First-principles data

ordered Mg0.2Hg0.8Te in No. 82; r2SCAN; cell volume 702.6 Å³; number of atoms in the cell 20
Hf2W3 in R-3m; PET-OMAD-S (machine-learned potential); cell volume (hexagonal axes, 15 atoms) 259.7 Å³; volume per atom 17.31 Å³
ordered In0.5Al1.5O3 in No. 33; r2SCAN; cell volume 402.4 Å³; number of atoms in the cell 40
Br2CaHg in No. 166; PET-OMAD-S (machine-learned potential); cell volume (hexagonal axes) 475.6 Å³; number of atoms in the cell 12
NdSbTe in P4/nmm; r²SCAN+rVV10; cell volume 178.8 Å³; number of formula units Z 2
C3HfTa2 in No. 164; r2SCAN; cell volume (12 atoms) 162.4 Å³; volume per atom 13.53 Å³
Ga2RuV5 in No. 115; r2SCAN; cell volume (8 atoms) 106.4 Å³
Ag3S3SeV in No. 160; r2SCAN; cell volume (hexagonal axes, 24 atoms) 655.3 Å³; volume per atom 27.30 Å³